DFT results

1. ordered W0.25Mo0.75 (R-3m, no. 166): DFT (r2SCAN) highest phonon frequency ω_max 274 cm⁻¹, first moment of the normalized phonon density of states 188 cm⁻¹, Debye temperature Θ_D based on the mean phonon frequency ⟨ω⟩ 360 K, largest phonon band gap 0 cm⁻¹, zero-point vibrational energy (ZPVE) 34.9 meV/atom, mass-specific isochoric heat capacity at 298 K 0.197 J g⁻¹ K⁻¹
2. ZrSi64 (P-43m, no. 215): DFT (r2SCAN) modulus of hydrostatic compression 96.7 GPa
3. IrTeF7 (P-1, no. 2): r2SCAN+rVV10 atomic volume 15.1 Å³/atom
4. Ba2Cu2Se2S (C2/m, no. 12): r2SCAN+rVV10 elastic constant C11 105 GPa, elastic constant C12 18.9 GPa, elastic constant C13 35.6 GPa, elastic constant C22 107 GPa, elastic constant C23 46.7 GPa, elastic constant C33 80.6 GPa